Computed values

[DFT-r2SCAN] NiSi(100)/Si(111) interface with interstitial H, 1.3×10¹⁴ cm⁻² (remark: an idealized interface; this method failed its lab check): barrier height for electrons (ΦB,n) = 0.28 eV, SBH for holes = 0.49 eV
[r2SCAN+rVV10 shifted to the HSE06 gap] monoclinic Sr2SnSe2S2 (P2_1/m): calculated onset energy in excess of the band gap Eg = 0.08 eV, threshold energy for direct absorption of 10 per micrometer = 3.42 eV, optical absorption coefficient for vertical transitions at a wavelength of 589 nm = 0.00 per μm, photovoltaic efficiency limit of a 0.5 μm film from direct optical transitions = 12.3 %
[DFT-HSE06] cubic Li6O(AsO4)Br (F-43m): calculated bandgap = 5.6 eV
[r2SCAN+D4] Ga4NP2As (Cm), (010) surface, 5.6 Å film: calculated bandgap = 0.9 eV
[DFT-HSE06] skippenite (Bi2TeSe2), point defect Se_Bi: trap level Et − Ev (+/−) = 0.48 eV, trap depth Ec − Et (+/−) = 0.72 eV
[rev-vdW-DF2] AlB2N2As (Fmm2): hole eff. mass (directional harmonic avg.) = 0.620 m_0
[DFT-r2SCAN] hexagonal Th7Co3 (P6_3mc): bulk modulus K = 74 GPa
[DFT-HSE06] C20H8Cl2N4O4 (P21/c): calculated lowest direct bandgap = 3.21 eV, calculated SOC-corrected band gap = 3.18 eV
[HSE06 with spin–orbit coupling] orthorhombic ScPtP (Pnma): intrinsic Seebeck coefficient at room temperature with DOS scattering = -15 uV/K, intrinsic Seebeck coefficient at 600 K with DOS scattering = -23 uV/K, intrinsic Seebeck coefficient at 900 K with DOS scattering = -29 uV/K
[r2SCAN shifted to the HSE06 gap] monoclinic La2ZnRhO6 (P2_1/c): calculated onset energy in excess of the band gap Eg = 0.10 eV, threshold energy for direct absorption of 10 per micrometer = 1.60 eV, photovoltaic efficiency limit of a 0.5 μm film from direct optical transitions = 24.0 %
[r2SCAN+U] orthorhombic Ba3Cr2TaO9 (Ama2): valence-band separation Ev1 − Ev2 within the VBM spin channel = 0.08 eV
[HSE12s] trigonal HfTiNbN3 (P3m1), point defect C_N (next to 3 Hf and 3 Nb), 1 out of 27 (remark: doubtful: the result may have an error that comes from the set-up or the analysis): density of states within about 0.4 eV of the Fermi energy = 0.287 states/eV per atom
[r2SCAN+SOC] tetragonal HfNb2Au (P4/mmm) (remark: doubtful): mean Fermi velocity ⟨vF⟩ = 3.057 10⁵ m/s
[DFT-r2SCAN] RhPt2Ga2 (P-3m1): unscreened free-carrier plasma energy ħω_p = 5.27 eV, lowest unscreened intraband plasma energy over electric-field directions = 4.70 eV, lowest bulk plasmon energy = 20.02 eV, localized surface plasmon resonance quality factor −ε1/ε2 at 633 nm = 0.17, solar absorptance at zero transmittance = 41 %, visible light transmittance of a 10 nm film = 24 %
[r2SCAN+rVV10] hexagonal BaTaSe3 (P6_3/mmc): DOS(EF) (with SOC) = 0.26 per eV per atom
[DFT-HSE06] KNaMg2H6 (R32): calculated lowest direct bandgap = 4.28 eV
[r2SCAN+D3(BJ)] orthorhombic Al2SSe2 (Imm2) (remark: doubtful: two programs disagree under rev-vdW-DF2): CBM effective mass = 0.37 m_0
[r2SCAN+rVV10] orthorhombic CmTeI (Pmmn): magnitude of the Cm spin magnetic moment with spin-orbit coupling = 6.66 μB
[optB88-vdW] ScGe (Cmcm): density of states within about 0.2 eV of the Fermi energy = 0.526 states/eV per atom, mean Fermi velocity ⟨vF⟩ = 4.280 10⁵ m/s
[SG4] ZrNiGe half-Heusler, +1.5% biaxial strain parallel to (001) (remark: without LO-TO splitting): top zone-centre optical mode = 249 cm^-1
[r2SCAN+rVV10 shifted to the HSE06 gap] C18H10Cl2N2 (P21/c): threshold energy for direct absorption of 1 per micrometer = 2.91 eV, calculated onset energy in excess of the band gap Eg = 0.06 eV, threshold energy for direct absorption of 10 per micrometer = 2.95 eV, optical absorption coefficient for vertical transitions at a wavelength of 589 nm = 0.00 per μm, photovoltaic efficiency limit of a 0.5 μm film from direct optical transitions = 5.5 %
[DFT-r2SCAN] orthorhombic In5Bi (Cmmm): unscreened free-carrier plasma energy ħω_p = 7.11 eV, lowest unscreened intraband plasma energy over electric-field directions = 6.82 eV, lowest bulk plasmon energy = 11.13 eV, localized surface plasmon resonance quality factor −ε1/ε2 at 633 nm = 1.3, solar absorptance at zero transmittance = 15 %, visible light transmittance of a 10 nm film = 13 %
[DFT-r2SCAN] Zr4CSb2N (P-3m1): minimum Zr–N interatomic distance = 2.31 Å, minimum Zr–C interatomic distance = 2.35 Å, minimum Zr–Sb interatomic distance = 2.97 Å
[DFT-r2SCAN] VAlGe (P3212): 3d-projected electron count per V site in the occupied bands = 4.1, barycentre of the filled part of the V 3d band referenced to the Fermi energy = -1.43 eV, 3p-projected electron count per Al site in the occupied bands = 2.1, barycentre of the filled part of the Al 3p band referenced to the Fermi energy = -4.10 eV, 4s-projected electron count per Ge site in the occupied bands = 1.3, barycentre of the filled part of the Ge 4s band referenced to the Fermi energy = -8.57 eV